Calculated properties

KLaF4 (I4_1/amd) (element: F, temperature: 800, vacancies: 0) was studied in PET-MAD, by classical dynamics (remark: the mean slope of a curved Arrhenius plot), where its F diffusion activation energy Ea (defect-free crystal, universal MLIP MD) equals 0.60 eV.